DFT results

Compound; Space group; Case; Functional; Result
In2NbS2; R3m; wavelength: 633, thickness: 10; r2SCAN, for the best-conducting or the mean polarisation; energy of the lowest plasmon for the best-conducting or the mean polarisation 4.08 eV
defect chalcopyrite ZnGa2Se4; I-4; -; DFT (PBEsol); energy of formation -0.62 eV per atom
LiNbN2; P63/mmc; -; r2SCAN+rVV10; net moment 0.00 μB per atom
Al3Pb; Pm-3m; -; EAM (force field); volume 21.5 Å³ per atom
Sr2AlSiC6; P-6m2; -; DFT (PBEsol); volume 15.1 Å³ per atom
ordered Rb0.2Li0.8Br; P2_1; -; r2SCAN+rVV10; "density 3.06 g/cm³; cohesive energy 3.22 eV/atom"
LiFeF3; P1; -; r2SCAN meta-GGA; "density 3.74 g/cm³; energy above competing phases 62 meV/atom; cohesive energy 4.43 eV/atom"
GaSb–GaAs alloy (45% GaAs) doped with Zn to 10^20 cm⁻³, grown at 700 °C, anion share 0.5 and a hydrogen partial pressure of 10^−1 bar, with a post-growth anneal at 450 °C; -; -; HSE (33% exact exchange) defect energies in mass action; "log10 of the holes per cm³ 20.00; log10 of the compensating charge per cm³ 15.79; supersaturation -0.135 eV"
LiMn2GeO6; P-1; -; r2SCAN+U; "largest atomic moment 3.30 μB; magnetisation 0.00 T; lead of parallel spins over the best other order -1 meV per magnetic atom"
RaBaNb2O7; Cmc21; -; r2SCAN, an upper bound; "depth of the polar well 2.2 meV per atom; barrier to reversing the polarisation 2.2 meV per atom"
LiSH; Ama2; -; G0W0@r2SCAN; "computed least direct gap by G0W0 with spin-orbit coupling 6.27 eV; computed excess of the least direct gap over the band gap by G0W0 with spin-orbit coupling 0.00 eV"
CoIrGe2; Pmn2_1; -; r2SCAN meta-GGA; "shear modulus 57 GPa; Young's modulus 153 GPa"